Simulation summary

trigonal Pb3Al3SbSi2O14 (P321) by r²SCAN+rVV10 => density 6.19 g/cm³, energy above competing phases -1 meV/atom, cohesive energy 5.70 eV/atom
monoclinic YZrF7 (P21) by r²SCAN => density 3.73 g/cm³, energy above competing phases 19 meV/atom, cohesive energy 6.00 eV/atom
monoclinic Mn2AgAsSe (Cm) by r²SCAN+rVV10 => density 5.70 g/cm³, energy above competing phases 145 meV/atom, cohesive energy 3.58 eV/atom
rhombohedral PtCaO2 (R-3m) by PBEsol => density 7.581 g/cm³, mean distance to the nearest neighbour 1.990 Å, lattice constant a 3.280 Å, lattice constant c 18.84 Å, mean distance from the Ca site to its 6 nearest neighbours 2.265 Å
zircon terbium vanadate by PBE => density 5.50 g/cm³, energy above competing phases -208 meV/atom
triclinic Cs2Li4Mo3O12 (P1) by r²SCAN => density 3.24 g/cm³, energy above competing phases 32 meV/atom, cohesive energy 5.09 eV/atom
Pb3HgS4 (Amm2) by r²SCAN => density 7.36 g/cm³, energy above competing phases 21 meV/atom, cohesive energy 3.13 eV/atom
tetragonal V5SnB2 (I4/mcm) by r²SCAN => density 6.60 g/cm³, cohesive energy 5.30 eV/atom, states at Fermi level 0.55 per eV per atom
S3Br (P-1) by r²SCAN+rVV10 => density 2.81 g/cm³, energy above competing phases 47 meV/atom, cohesive energy 2.66 eV/atom
cubic PdHg4 (Im-3m) by r²SCAN => density 12.17 g/cm³, energy above competing phases -25 meV/atom, cohesive energy 1.32 eV/atom, states at Fermi level 0.23 per eV per atom
monoclinic HfTaTe4 (P2/m) by r²SCAN+rVV10 => density 8.36 g/cm³, energy above competing phases 44 meV/atom, cohesive energy 4.83 eV/atom, states at Fermi level 0.44 per eV per atom
rhombohedral W3Re2 (R-3m) by PBEsol => density 20.09 g/cm³, mean distance to the nearest neighbour 2.679 Å, lattice constant a 4.420 Å, lattice constant c 13.54 Å, mean distance from the Re site to its 8 nearest neighbours 2.722 Å
hexagonal NaMo3S3 (P63/m) by r²SCAN => density 4.96 g/cm³, cohesive energy 4.69 eV/atom
monoclinic iron(III) antimonate (FeSbO4) (Cm) by r²SCAN+U => density 6.01 g/cm³, energy above competing phases 10 meV/atom; vs measured: FeSbO4 (rutile, P42/mnm): density 6 g/cm³ (powder)
Cu2IBr (P4/nmm) by r²SCAN+rVV10 => density 5.85 g/cm³, cohesive energy 3.03 eV/atom
FeCoSi (Pnma) by PBEsol => density 7.66 g/cm³
tetragonal lanthanum dichloride (LaCl2) (I4/mmm) by r²SCAN+rVV10 => density 4.68 g/cm³, energy above competing phases 50 meV/atom, cohesive energy 4.80 eV/atom, states at Fermi level 0.30 per eV per atom
monoclinic wolframite-type copper(II) tungstate (P2/c) by PBEsol => density 8.00 g/cm³; vs measured: CuWO4 (P-1): density 7.5 g/cm³ (298 K)
monoclinic Cs2HgS2 (C2/m) by r²SCAN+rVV10 => density 4.23 g/cm³, energy above competing phases 30 meV/atom, cohesive energy 2.71 eV/atom
RhVO4 (Cmcm) by r²SCAN => density 5.02 g/cm³, energy above competing phases -41 meV/atom, cohesive energy 5.44 eV/atom
N2S3Cl2 (P21) by r²SCAN+D4 => density 2.10 g/cm³, energy above competing phases 335 meV/atom
V2(PO4)F (I41/amd) by r²SCAN => density 3.80 g/cm³, energy above competing phases 54 meV/atom, cohesive energy 5.67 eV/atom
double perovskite LiLa2OsO6 by r²SCAN => density 7.61 g/cm³, energy above competing phases -48 meV/atom, cohesive energy 6.18 eV/atom
rhombohedral NaCaAl4 (R3m) by r²SCAN => density 2.27 g/cm³, energy above competing phases 13 meV/atom, cohesive energy 3.09 eV/atom, states at Fermi level 0.44 per eV per atom
orthorhombic BiHgO2I (Pnma) by r²SCAN+rVV10 => density 8.44 g/cm³, cohesive energy 2.92 eV/atom
trigonal Be3ZrS4 (P3m1) by r²SCAN => density 3.32 g/cm³, energy above competing phases 132 meV/atom, cohesive energy 4.86 eV/atom
orthorhombic YCoSi (Pnma) by r²SCAN+rVV10 => density 5.86 g/cm³, energy above competing phases 39 meV/atom, cohesive energy 5.39 eV/atom, states at Fermi level 0.69 per eV per atom
monoclinic KSbP2S6 (P21) by PBE => density 2.56 g/cm³, energy above competing phases -17 meV/atom, cohesive energy 3.38 eV/atom
rhombohedral Rb2PbSnO3 (R3m) by r²SCAN => density 5.38 g/cm³, energy above competing phases 31 meV/atom
Li2Co3Mn5Se10 (C222) by r²SCAN => density 4.52 g/cm³, energy above competing phases 54 meV/atom, cohesive energy 3.69 eV/atom, states at Fermi level 0.36 per eV per atom
cubic rubidium auride (RbAu) (Pm-3m) by r²SCAN => density 6.82 g/cm³, cohesive energy 2.39 eV/atom; vs measured: density 6.78 g/cm³ (CsCl type)
Ba2CaF6 (P-62m) by r²SCAN => density 5.07 g/cm³, energy above competing phases 60 meV/atom, cohesive energy 5.41 eV/atom